DFT (r2SCAN) run on hexagonal Nb3AlC2 (P6_3/mmc, #194), neutral vacancy on the niobium sublattice (VNb), site 4f at 1/3 2/3 0.13, Nb-rich finished: defect formation energy (no ionic relaxation) = 4.61 eV, total moment difference (final − initial) = 0.0 Bohr magnetons
DFT (r2SCAN) run on rhombohedral Ca4PtO6 (R-3c, #167), neutral vacancy on the oxygen sublattice (VO), O-rich finished: defect formation energy (no ionic relaxation) = 4.55 eV, total moment difference (final − initial) = 0.0 Bohr magnetons
r2SCAN+rVV10 run on tetragonal AgHg2InTe4 (I-42m, #121), neutral vacancy on the tellurium sublattice (VTe), Te-rich finished: defect formation energy (no ionic relaxation) = 2.47 eV, total moment difference (final − initial) = 0.0 Bohr magnetons
DFT (r2SCAN) run on cubic ordered Ga0.75Al0.25P (P-43m, #215), neutral vacancy on the gallium sublattice (VGa), Ga-rich finished: defect formation energy (no ionic relaxation) = 5.05 eV
DFT (r2SCAN) run on hexagonal La10Si8O3 (P6/mmm, #191), neutral vacancy on the oxygen sublattice (VO), O-rich finished: defect formation energy (no ionic relaxation) = 6.38 eV
DFT (r2SCAN) run on fluorite-type CoSi2 (Fm-3m), neutral Co vacancy, Co-rich finished: defect formation energy (no ionic relaxation) = 2.22 eV, total moment difference (final − initial) = 0.0 Bohr magnetons
DFT (r2SCAN) run on α-Gd2Mo3O12, neutral vacancy on the molybdenum sublattice (VMo), site 4e at 0 0.88 0.25, Mo-rich finished: defect formation energy (no ionic relaxation) = 17.51 eV, total moment difference (final − initial) = -2 Bohr magnetons
r2SCAN+rVV10 run on orthorhombic CuGeO3, neutral vacancy on the germanium sublattice (VGe), Ge-rich finished: defect formation energy (no ionic relaxation) = 10.67 eV, total moment difference (final − initial) = 2 Bohr magnetons
DFT (r2SCAN) run on perovskite CaIrO3, neutral vacancy on the iridium sublattice (VIr), Ir-rich finished: defect formation energy (no ionic relaxation) = 4.35 eV, total moment difference (final − initial) = 3.4 Bohr magnetons
DFT (r2SCAN) run on orthorhombic Li3FeN2 (Ibam, #72), neutral vacancy on the lithium sublattice (VLi), site 8g at 0 0.24 0.25, Li-rich finished: defect formation energy (no ionic relaxation) = 2.56 eV, total moment difference (final − initial) = 0.9 Bohr magnetons
r2SCAN+U run on CaCu3Co4O12 (Im-3), neutral Cu vacancy, Cu-rich finished: defect formation energy (no ionic relaxation) = 5.46 eV
DFT (r2SCAN) run on monoclinic ZnSiO3 pyroxene, neutral vacancy on the zinc sublattice (VZn), site 4e at 0 0.77 0.25, Zn-rich finished: defect formation energy (no ionic relaxation) = 7.28 eV, total moment difference (final − initial) = 2 Bohr magnetons
DFT (r2SCAN) run on orthorhombic SnWO4, neutral vacancy on the tin sublattice (VSn), Sn-rich finished: defect formation energy (no ionic relaxation) = 4.92 eV, total moment difference (final − initial) = 0.0 Bohr magnetons
DFT (r2SCAN) run on Al7BN8 (Cm), neutral B vacancy, B-rich finished: defect formation energy (no ionic relaxation) = 9.10 eV, total moment difference (final − initial) = 3 Bohr magnetons
r2SCAN+rVV10 run on orthorhombic Rb2MnS2 (Ibam, #72), neutral vacancy on the sulfur sublattice (VS), S-rich finished: defect formation energy (no ionic relaxation) = 4.65 eV, total moment difference (final − initial) = 0.0 Bohr magnetons
DFT (r2SCAN) run on tetragonal Cr2Al (I4/mmm, #139), neutral vacancy on the aluminum sublattice (VAl), Al-rich finished: defect formation energy (no ionic relaxation) = 3.21 eV
DFT (r2SCAN) run on monoclinic Ba2TiO4, neutral vacancy on the oxygen sublattice (VO), site 4e at 0.28 0.01 0.57, O-rich finished: defect formation energy (no ionic relaxation) = 6.51 eV, total moment difference (final − initial) = 0.0 Bohr magnetons
DFT (r2SCAN) run on orthorhombic TaNiAs (Pnma, #62), neutral vacancy on the tantalum sublattice (VTa), Ta-rich finished: defect formation energy (no ionic relaxation) = 1.13 eV, total moment difference (final − initial) = 0.0 Bohr magnetons
DFT (r2SCAN) run on tetragonal Sr2Bi2Ti2OF2 (I4/mmm, #139), neutral vacancy on the titanium sublattice (VTi), Ti-rich finished: defect formation energy (no ionic relaxation) = 2.64 eV, total moment difference (final − initial) = 1 Bohr magnetons
DFT (r2SCAN) run on Sr9Sn3O2 (P-3m1), neutral O vacancy, O-rich finished: defect formation energy (no ionic relaxation) = 7.00 eV, total moment difference (final − initial) = 0.1 Bohr magnetons
r2SCAN+rVV10 run on triclinic Pr3CBr5 (P-1, #2), neutral vacancy on the bromine sublattice (VBr), site 2i at 0.36 0.98 0.79, Br-rich finished: defect formation energy (no ionic relaxation) = 4.07 eV, ΔM_tot (excluding 4f moments) = 1 Bohr magnetons
DFT (r2SCAN) run on tetragonal FeNiPt2 (P4/mmm, #123), neutral vacancy on the nickel sublattice (VNi), Ni-rich finished: defect formation energy (no ionic relaxation) = 1.37 eV, total moment difference (final − initial) = -1.2 Bohr magnetons
DFT (r2SCAN) run on monoclinic (VO)2(SeO3)3 (P2_1/c, #14), neutral vacancy on the vanadium sublattice (v_V), site 4e at 0.34 0.55 0.65, V-rich finished: defect formation energy (no ionic relaxation) = 16.34 eV, total moment difference (final − initial) = 1 Bohr magnetons
DFT (r2SCAN) run on tetragonal HfCuSi2 (P4/nmm, #129), neutral vacancy on the copper sublattice (VCu), Cu-rich finished: defect formation energy (no ionic relaxation) = 1.57 eV, total moment difference (final − initial) = 0.0 Bohr magnetons
DFT (r2SCAN) run on cubic Mn6Ni16P7 (Fm-3m, #225), neutral vacancy on the phosphorus sublattice (VP), site 24d at 0 0.25 0.25, P-rich finished: defect formation energy (no ionic relaxation) = 3.48 eV, total moment difference (final − initial) = 0.0 Bohr magnetons
r2SCAN+rVV10 run on hexagonal ordered W0.25Mo0.75Se2 (P-6m2, #187), neutral vacancy on the tungsten sublattice (VW), W-rich finished: defect formation energy (no ionic relaxation) = 5.58 eV
DFT (r2SCAN) run on tetragonal YFe4Ge2 (P4_2/mnm, #136), neutral vacancy on the iron sublattice (VFe), Fe-rich finished: defect formation energy (no ionic relaxation) = 1.47 eV, total moment difference (final − initial) = -2.1 Bohr magnetons
DFT (r2SCAN) run on tetragonal ScAu2 (I4/mmm, #139), neutral vacancy on the scandium sublattice (VSc), Sc-rich finished: defect formation energy (no ionic relaxation) = 3.85 eV, total moment difference (final − initial) = 0.0 Bohr magnetons
DFT (r2SCAN) run on Mg2Al4Si5O18 (Cccm), neutral Al vacancy, site 8k at 0.25 0.25 0.25, Al-rich finished: defect formation energy (no ionic relaxation) = 13.97 eV, total moment difference (final − initial) = 1 Bohr magnetons
DFT (r2SCAN) run on D03 FeCo3, neutral vacancy on the iron sublattice (VFe), Fe-rich finished: defect formation energy (no ionic relaxation) = 2.03 eV, total moment difference (final − initial) = -2.7 Bohr magnetons
DFT (r2SCAN) run on C15 YRh2, neutral vacancy on the yttrium sublattice (VY), Y-rich finished: defect formation energy (no ionic relaxation) = 3.91 eV, total moment difference (final − initial) = 0.0 Bohr magnetons